[r²SCAN] LiScZrS4 (Imma): 3d orbital population per Sc atom (occupied states) = 1.6, 4d orbital population per Zr atom (occupied states) = 2.5, 3p orbital population per S atom (occupied states) = 4.8, normalized first moment of the occupied S 3p projected density of states about the VBM = -2.00 eV
[r²SCAN] AuTi3N2 (P63/mmc): abs. cross section per particle volume (small sphere in water, 400–700 nm) = 18 μm²/μm³, abs. cross section per particle volume (small sphere in water, 700–1350 nm) = 4.4 μm²/μm³
[r2SCAN+rVV10] Rb2AgBr2Cl2 (Pmm2): Bader volume averaged over Rb sites = 27.4 Å³, Bader volume averaged over Ag sites = 23.4 Å³, Bader volume averaged over Br sites = 39.2 Å³, Bader volume averaged over Cl sites = 33.4 Å³
[r2SCAN and r2SCAN+rVV10] ZnSiSb2 (I-42d): electronic dielectric constant = 14.2, lattice contribution to the static dielectric constant = 0.72, RI = 3.77, optical anisotropy Δn = 0.044, reflectance R (hν < Eg) = 0.337, electronic polarizability = 21.1 Å³ per formula unit
[r2SCAN+D3(BJ)] ScOBr (Pmmn), sheet, 3 layers: energy of cleavage = 0.24 J/m2
[r²SCAN] Nb6PtGa (I4/mmm): ε″ (interband, 3 eV) = 19, ε″ (interband, 5 eV) = 14
[r2SCAN+rVV10] ZrGe2F8 (C2/m): energy above the ground-state hull = 78 meV atom⁻¹, atomisation energy per atom = 4.92 eV atom⁻¹, ρ = 3.90 g/cc
[HSE06] Mn0.75Fe0.25SiO3 (P21/c), configurationally random alloy: computed bandgap energy = 3.29 eV
[PBEsol] HgZn2Te3 (Cc), temperature: 300: c-axis lattice thermal conductivity at room temperature (BTE, PBEsol) = 2.32 W/mK
[r²SCAN] TiNb3V8 (P3m1): unscreened Drude ħω_p = 2.56 eV, minimum principal-axis bare plasma energy ħω_p,min = 2.25 eV, lowest plasmon energy = 10.18 eV, LSPR quality factor −ε′/ε″ (λ = 633 nm) = 0.00, solar absorptance αs (opaque) = 36 %, luminous transmittance T_lum for a 10 nm thin film = 12 %
[r²SCAN] La2YGa (Cmcm): bulk modulus B0 = 33 GPa
[r²SCAN] CuP3O9 (Cc): elastic constant C44 = 50.5 GPa, elastic constant C55 = 54.6 GPa, elastic constant C66 = 64.9 GPa, elastic constant C15 = -14.9 GPa, elastic constant C25 = 1.3 GPa, elastic constant C35 = -3.5 GPa